Simulation summary

1. Sr₃BiN [P6₃/mmc]: r²SCAN+rVV10 total spin moment 0.00 μB/formula unit
2. Mo₄Fe [I4/m]: r²SCAN (remark: another spin order may be lower) net magnetisation per formula unit 2.68 μB
3. Na₂(BH₄)Cl [P4/nbm]: r²SCAN+rVV10 net magnetic moment 0.00 μB/formula unit
4. 2-MnP₄: PBE net magnetisation per formula unit 0.00 μB
5. SrPt2Zn2 [I4/mmm]: r²SCAN total magnetic moment 0.00 μB/formula unit
6. ScNiGa4Si [P4/mmm]: r²SCAN total magnetization 0.00 μB per formula unit
7. Ag6MoCl12 [R-3]: r²SCAN (remark: the magnetic order is undecided) magnetic moment 0.04 μB/formula unit
8. PbAlF₅ [P4/nmm]: r²SCAN+rVV10 magnetic moment 0.00 μB per formula unit